Simulation summary

orthorhombic Ge2W (Fddd) by r2SCAN-L → volume of the conventional unit cell 369.5 Å³, number of formula units Z 8, volume per atom 15.40 Å³
Rb2KNF6 (Fm-3m) by LDA → cell volume V 584.3 Å³, number of formula units Z 4
orthorhombic Bi2Se3 (Pnma) by PET-MAD-S 1.6 (machine-learned potential) → unit-cell volume (Z = 4) 600.9 Å³
orthorhombic Ag2Se (Cmcm) by HSE06 → unit cell volume (Z = 4) 293.9 Å³
orthorhombic ErGePd (Pnma) by PBE → unit cell volume 231.8 Å³, number of formula units Z 4
Zr3CdO (Pm-3m) by r²SCAN → unit cell volume (Z = 1) 90.05 Å³
rock-salt INa by LDA → unit cell volume (8 atoms) 245.9 Å³, volume per atom 30.74 Å³
Na4Al4Si19 (I-43m) by r²SCAN → unit-cell volume 1104 Å³, number of atoms in the cell 54
orthorhombic CdCsSe3Tm (Cmcm) by r2SCAN+rVV10 → conventional cell volume (Z = 4) 729.1 Å³
ferroelectric LiNbO3 by PBEsol → unit cell volume (hexagonal axes) 315.7 Å³, number of atoms in the cell 30
Al2SeO6 (P321) by r²SCAN → unit cell volume 240.0 Å³, number of atoms in the cell 27, volume per atom 8.890 Å³
monoclinic CdGeNa2S3Se (Cm) by vdW-DF3-opt1 → cell volume V 343.8 Å³, number of atoms in the cell 16
cotunnite (PbCl2) (Pnma) by WC → unit-cell volume (12 atoms) 305.4 Å³
rhombohedral AgLiNb2O6 (R32) by PBE → volume of the unit cell (hexagonal axes, Z = 3) 353.4 Å³, volume per atom 11.78 Å³
orthorhombic GaScSnZn (Pmmm) by r²SCAN → cell volume (Z = 1) 74.92 Å³
hexagonal Ag4Ir3Pt (P-6m2) by PBE → cell volume 128.5 Å³, number of formula units Z 1
Hf5ZrGa2N2 (Amm2) by vdW-DF3-opt1 → volume of the unit cell 323.2 Å³, number of formula units Z 2
Ca2MgO3 (Immm) by r2SCAN+D3(BJ) → volume of the conventional unit cell 146.2 Å³, number of formula units Z 2, volume per atom 12.18 Å³
KSnClI2 (P21/m) by r2SCAN+rVV10 → volume of the conventional unit cell (10 atoms) 347.2 Å³, volume per atom 34.72 Å³
hexagonal HgO (P6_3mc) by SCAN+rVV10 (remark: doubtful: this method may have relaxed the cell to another structure than the given one) → volume of the unit cell (Z = 2) 67.19 Å³
orthorhombic Ga2SiSnSr3 (Imm2) by HSE06 → unit-cell volume 407.7 Å³, number of atoms in the cell 14, volume per atom 29.12 Å³
B2 AlIr by AM05 → cell volume V 26.63 Å³, number of atoms in the cell 2
trigonal Al8N9Zr2 (P3m1) by r²SCAN → volume of the unit cell (Z = 1) 217.2 Å³, volume per atom 11.43 Å³
cubic Cs2H6Sn (Fm-3m) by PBEsol → unit cell volume 668.9 Å³, number of formula units Z 4
tetragonal N4TaZr4 (I4/m) by r²SCAN → unit-cell volume (Z = 2) 232.9 Å³
LiDyO2 (Pnma) by r²SCAN → cell volume (Z = 4) 197.9 Å³
bcc Pb by r²SCAN → cell volume 62.05 Å³, number of atoms in the cell 2
NbSiC2 (P3m1) by PET-MAD-S 1.6 (machine-learned potential) → volume of the unit cell 49.59 Å³, number of atoms in the cell 4
Ga2NAs (P-4m2) by PET-OMat-S (machine-learned potential) → volume of the unit cell 136.0 Å³, number of atoms in the cell 8
RbNbBr8 (I-4m2) by HSEsol → cell volume V 966.8 Å³, number of atoms in the cell 20
hexagonal AsCl2GeK (P-6m2) by PBE → conventional cell volume 151.4 Å³, number of atoms in the cell 5, volume per atom 30.29 Å³
orthorhombic BaCa6Mg6 (Immm) by r²SCAN → unit-cell volume 893.4 Å³, number of atoms in the cell 26